Computed values

formula	space group	method	result
BaSr2CaTa2O9	P-3m1	r²SCAN+D3(BJ)	volume of the unit cell (Z = 1) 211.6 Å³
AlPTe2Se2	P1	DFT (PBEsol)	volume of the unit cell 169.7 Å³; number of atoms in the cell 6
HgAl4As4Se	R3m	PET-OMAD-S+D3(BJ) (machine-learned potential)	volume of the unit cell (hexagonal axes) 693.9 Å³; number of atoms in the cell 30; volume per atom 23.13 Å³
BaBiBS4	C2/m	DFT (r2SCAN)	volume of the unit cell (28 atoms) 715.7 Å³
LaNi2P2	I4/mmm	DFT (PBE)	volume of the unit cell 155.6 Å³; number of formula units Z 2
SrMg2Zn2	I4/mmm	MS-PBEl	volume of the unit cell (10 atoms) 246.2 Å³
Rb2K2HgP2	R-3m	DFT (r2SCAN)	volume of the unit cell (hexagonal axes, 21 atoms) 800.2 Å³; volume per atom 38.11 Å³
Hg2ZnSe3	C2	PET-OMat-S (machine-learned potential)	volume of the unit cell (Z = 2) 326.8 Å³